- BiTlP2S7 (P2_1/c): DFT (r2SCAN) field gradient Vzz (Tl) 3.35 ×10²¹ V/m², field gradient's asymmetry (Tl) 0.85, field gradient Vzz (Bi) -10.5 ×10²¹ V/m², field gradient's asymmetry (Bi) 0.48, quadrupole coupling size (Bi) 107 MHz, highest NQR line (Bi) 17.5 MHz
- ordered Mg0.5Zn0.5S (Pmn2_1), p-type conduction: HSE06 + spin-orbit coupling highest power factor over relaxation time (with a coefficient of at least 100 microvolt per K, 300 K) 11 ×10¹⁰ W/(m K² s)
- SrHfWO6 (P-31c): DFT (r2SCAN) elastic constant (C11) 239 GPa, elastic constant (C12) 124 GPa, elastic constant (C13) 55.1 GPa, elastic constant (C33) 95.4 GPa, elastic constant (C44) 39.1 GPa, elastic constant (C15) 16.1 GPa
- CoBiSe (Pmn2_1): DFT (r2SCAN) shear modulus 58.1 GPa, Young's modulus 141 GPa, Poisson ratio 0.22, density 9.61 g/cm³, hydrostatic bulk modulus 82.9 GPa, universal anisotropy index 0.33
- VLiO2F2 (P2_1/c): DFT (r2SCAN) quadrupole coupling size (V) 5.20 MHz, highest NQR line (V) 1.09 MHz
- trigonal La2O2Se(0001) on a cubic GaAs(111)B substrate: r2SCAN+rVV10 with HSE06 band edges valence offset (film less substrate) -1.03 eV, conduction offset (film less substrate) 0.927 eV
- Fe4Ge, (110) film, about 9 Å thick, with Co for the outermost Fe: DFT (r2SCAN) work function 4.3 eV
- 4H-SiC covered by a-Be0.7La0.3O1.15: r2SCAN with hybrid band edges (remark: a learned potential made the glass) hole barrier 2.023 eV
- Ta5TmB12 (Immm): DFT (r2SCAN) density 11.83 g/cm³, states at Fermi level 0.257 per eV per atom
- SbTeI (C2/m): r2SCAN+rVV10 net magnetic moment 0.0 μB per atom
- La2MgPtO6 (P21/c), Mg on Pt's site: r2SCAN with HSE06 band edges (remark: further charges may be stable) emission width at 300 K (electron capture at charge -1) 0.52 eV
- GaMg3La4 (R-3m), at 3 GPa: r2SCAN+SOC density of states within about 0.2 eV of the Fermi level 0.945 states/eV per atom
- Ga6Rh5Fe (Immm): DFT (r2SCAN) bulk modulus 194 GPa
- tetragonal Cu3YBa2O6: DFT (r2SCAN) nearest neighbours (Cu–O) 1.80 Å, nearest neighbours (Y–O) 2.40 Å, nearest neighbours (Ba–O) 2.77 Å
- Ir3Rh2Fe4 (C2/m): DFT (r2SCAN) states at Fermi level with spin-orbit coupling 0.64 per eV per atom, cohesive energy with spin-orbit coupling 5.47 eV/atom
- ordered In1.75Ga0.25O3(110) slab (C2/c), terminated by In over 3 O, from the bulk band edges: hybrid DFT (HSE06) surface electron affinity 4.8 eV
- LaMoN3 (C2/c): DFT (r2SCAN) density 5.63 g/cm³, energy above competing phases -10 meV/atom, cohesive energy 5.89 eV/atom
- PuK4F10 (I4/m): DFT (r2SCAN) net magnetic moment 0.0 μB per atom
- ScTlRb2F6 (R-3): r2SCAN shifted to the HSE06 gap onset of direct absorption at 1 per μm 6.24 eV, calculated onset above band gap 0.02 eV, onset of direct absorption at 10 per μm 6.46 eV, direct absorption at 589 nm 0.00 per μm, efficiency of an ideal solar cell 0.5 μm thick by direct absorption 0.0 %
- Fm-3m VN(100) on Pm-3m VTc(110): r2SCAN+rVV10 work of separation 3.17 J/m², shortest distance across 2.07 Å, contact potential -1.19 eV
- K2Tl3InCl6 (C2/m): r2SCAN+rVV10 mean Bader charge (K) 0.85 e, mean Bader charge (Tl) 0.72 e, mean Bader charge (In) 0.78 e, mean Bader charge (Cl) -0.77 e
- Cs2Ti2O5 (C2/m): SevenNet-0 (machine-learned potential) shear modulus (Hill average) 23.97 GPa, Young's modulus (Hill average) 61.63 GPa, Poisson's ratio (Hill average) 0.285, longitudinal speed of sound in a polycrystal 4.288 km/s, transverse speed of sound in a polycrystal 2.350 km/s, elastic Debye temperature 293.5 K
- Al4Au3MgSr2 (P-4m2): DFT (r2SCAN) resistivity times mean free path along worst axis 27.7 ×10⁻¹⁶ Ω m²
- Pb2SrBaO6 (Pmc2_1): DFT (r2SCAN) quadrupole coupling size (Sr) 35.5 MHz, highest NQR line (Sr) 5.91 MHz, field gradient Vzz (Pb) 2.45 ×10²¹ V/m², field gradient's asymmetry (Pb) 0.45
- Pd6PtGe2 (R-3m): DFT (r2SCAN) field gradient Vzz (Ge) -3.58 ×10²¹ V/m², field gradient's asymmetry (Ge) 0.00, quadrupole coupling size (Ge) 16.9 MHz, highest NQR line (Ge) 2.82 MHz
- Ga2MgS4 (R-3m), temp. 300 K: r2SCAN+rVV10 lattice thermal conductivity 16 W/(m K), isotopically pure lattice thermal conductivity 17 W/(m K), lattice thermal conductivity in 100 nm grains 9.0 W/(m K), lattice thermal diffusivity 9.1 mm²/s, isochoric heat capacity 1.78 MJ/(m³ K), heat capacity weighted anharmonic linewidth percent of frequency 1.0
- NpCdBa2S5 (Cmc2_1): r2SCAN+rVV10 site moments (Np) 2.92 μB
- TiRuCoGa (F-43m), at 4 GPa: DFT-PBEsol (remark: without LO-TO splitting) highest zone-center phonon frequency 267 cm⁻¹
- Ca6SO2Br6 (P-31m): SevenNet-l3i5+D3(BJ) (machine-learned potential) lowest optical phonon at the zone centre (negative if imaginary) 51.02 cm⁻¹
- tetragonal FeMnAs(110) slab, terminated by MnAs over Fe: DFT (r2SCAN) work function 4.2 eV
- Ta2NiO6 (P4_2/mnm), Zn_Ta, 1/8 substitution: GAM (remark: doubtful: the moment doesn't fit the electron count, so bands are partly filled on this k-mesh) net spin moment of the cell 5.402 μB, largest spin moment on one atom 1.585 μB
- BiU2SbTe2 (P-4m2), periodic 1/1 multilayer: AM05 net magnetic moment 0.9 μB per atom